Calculated properties

[r2SCAN+U] Sr4Fe3O10 [I4/mmm]: net magnetic moment μ = 0.71 μB/atom
[r²SCAN] tetragonal Sr₂CaCu₂O₄Cl₂ [I4/mmm, no. 139]: valence-band separation Ev1 − Ev2 within the VBM spin channel = 0.00 eV